Simulation summary

When Mn2RhO6 (P-31m) is calculated with r²SCAN+U+rVV10, the magnetic moment is 5.00 μB/formula unit.

When Ga2Ti2TaNbO12 (Cmm2) is calculated with r²SCAN+rVV10, the net moment is 0.00 μB/formula unit.

When Ga2 Te3 (Cc, monoclinic) is calculated with PBE, the magnetic moment is 0.00 μB per formula unit.

When Ce1 Np5 P6 (C2/m, monoclinic) is calculated with r2SCAN, the net moment per formula unit is 18.6 μB.

When Nd2 O6 U1 (Immm, orthorhombic) is calculated with r2SCAN (remark: 4f moments left out), the magnetic moment is 0.00 μB/formula unit.

When O20 Si1 V7 (P-1, triclinic) is calculated with r²SCANh, the total magnetic moment is 0.00 μB/formula unit.

We ran r2SCAN on Al3 C5 Zr3 (P6<sub>3</sub>/mmc, hexagonal) and found that its magnetic moment per formula unit is 0.00 μB.

We ran r2SCAN on Co6Ge5Al (Cmmm) (remark: another spin order may be lower) and found that its magnetic moment is 5.16 μB/formula unit.